Calculations on NaLaSn2(P2S6)2 in P1 with SCAN yield a volume of 23.2 Å³/atom.